Calculated properties

According to r²SCAN shifted to the HSE06 gap, RhCr2TlO8 (space group P-3m1, trigonal) has a computed excess of the optical onset over the energy gap of 0.22 eV, a photon energy at which the direct absorption coefficient reaches 10 μm⁻¹ of 2.63 eV, a coefficient of direct absorption for 589 nm light of 0.00 per μm and an ideal solar cell efficiency for a 0.5 μm thick absorber with direct absorption only of 9.2 %.
At the r²SCAN shifted to the HSE06 gap level, K5CuO5C (space group Aem2, orthorhombic) shows a computed excess of the optical onset over the energy gap of 0.35 eV, a photon energy at which the direct absorption coefficient reaches 10 μm⁻¹ of 4.20 eV, a coefficient of direct absorption for 589 nm light of 0.00 per μm and an ideal solar cell efficiency for a 0.5 μm thick absorber with direct absorption only of 3.6 %.